Calculated properties

Compound	Symmetry	Case	Theory	Result
monoclinic disilver carbonate	-	XPS C 1s signal, reference: graphite, in space group 194	r2SCAN meta-GGA	BE relative to the VBM 288.42 eV; core-level binding energy shift 4.02 eV; initial-state CLS 2.89 eV; final-state contribution to the CLS 1.12 eV
C4A3	I-43m, cubic	XPS Al 2p signal, reference: aluminium, in space group 225	r2SCAN meta-GGA	BE relative to the VBM 70.92 eV; core-level binding energy shift -1.78 eV; initial-state CLS -4.54 eV; final-state contribution to the CLS 2.76 eV
beta-GaS	P63/mmc	S 2p3/2 core level	HSE06 hybrid DFT	BE relative to the VBM 161.29 eV
CuPt-ordered InGaP2	R3m	Ga 2p3/2 core level	HSE06 hybrid DFT	BE relative to the VBM 1113.75 eV
Mg₃NiO₄	Pm-3m, cubic	XPS O 1s signal	HSE06 hybrid DFT	BE relative to the VBM 527.05 eV
AlGa₃O₆	R-3, rhombohedral	XPS O 1s signal	HSE06 hybrid DFT	BE relative to the VBM 526.89 eV
BGa₃N₄	Cm, monoclinic	XPS Ga 2p3/2 signal	HSE06 hybrid DFT	BE relative to the VBM 1112.62 eV
IrO₆PtSr₂	C2/m, monoclinic	XPS Pt 4f7/2 signal	HSE06 hybrid DFT	BE relative to the VBM 70.33 eV
gamma-indium(II) selenide	R3m, rhombohedral	XPS Se 3d signal, reference: 2H-NbSe2, in space group 194	r2SCAN meta-GGA	BE relative to the VBM 53.82 eV; core-level binding energy shift 0.72 eV; initial-state CLS 0.23 eV; final-state contribution to the CLS 0.49 eV
BiMnO₅V	P-1, triclinic	XPS Bi 4f signal, reference: bismuth, in space group 166	r2SCAN meta-GGA	BE relative to the VBM 158.47 eV; core-level binding energy shift 1.47 eV; initial-state CLS 0.24 eV; final-state contribution to the CLS 1.23 eV
S₃SeZn₄	P-43m, cubic	XPS Se 3d5/2 signal	HSE06 hybrid DFT	BE relative to the VBM 52.33 eV
Hg₃MgTe₄	P-43m, cubic	XPS Mg 2p signal, reference: magnesium, in space group 194	r2SCAN meta-GGA	BE relative to the VBM 49.91 eV; core-level binding energy shift 0.41 eV; initial-state CLS -0.34 eV; final-state contribution to the CLS 0.75 eV